Calculated properties

cubic ZrO2; SevenNet-l3i5 (machine-learned potential); cell volume (Z = 4) 136.5 Å³; volume per atom 11.38 Å³
Sc4C3 in I-43d, #220; r2SCAN; cell volume V 373.7 Å³; number of formula units Z 4
Sr2CoNbO6 in Fm-3m, #225; PBEsol; unit-cell volume 459.9 Å³; number of formula units Z 4; volume per atom 11.50 Å³
ZrPtGeSi in Pmn21, #31; SG4; unit cell volume 130.7 Å³; number of atoms in the cell 8; volume per atom 16.34 Å³